Task: estimate the LDA result for SnTi₂S₆ (C2/m) (remark: doubtful: the gap is so narrow that the bands may be inverted).
Answer: hole mass (harmonic mean over directions) 0.444 m_e